| Formula | Symmetry | Functional | Result |
|---|---|---|---|
| Ge1 H3 Rb1 | R3m | r2SCAN, from the elastic constants | polycrystalline longitudinal sound velocity 2.22 km s⁻¹; polycrystalline shear wave velocity vs 0.93 km s⁻¹ |
| Au1 Bi1 O3 | Pnma | r2SCAN, from the elastic constants | polycrystalline longitudinal sound velocity 3.01 km s⁻¹; polycrystalline shear wave velocity vs 1.77 km s⁻¹; Debye characteristic temperature from elastic data 225 K |
| Cs1 Po2 Tl1 | I4/mcm | r2SCAN+rVV10, from the elastic constants | polycrystalline longitudinal sound velocity 1.93 km s⁻¹; polycrystalline shear wave velocity vs 1.05 km s⁻¹; Debye characteristic temperature from elastic data 100 K |
| ZnC2N3 | C2/m | r2SCAN+rVV10, from the elastic constants | polycrystalline longitudinal sound velocity 4.14 km s⁻¹; polycrystalline shear wave velocity vs 2.05 km s⁻¹; Debye characteristic temperature from elastic data 223 K |